Computed values

With r2SCAN meta-GGA, we obtain for Li2NbO3 [Immm] a ΔE_hull of 82 meV/atom, a cohesive energy of 5.56 eV atom⁻¹, a density of states at the Fermi energy of 0.22 per eV per atom, a Sommerfeld constant without mass enhancement of 3.12 mJ/(mol K²) and a density of 4.69 g/cm³.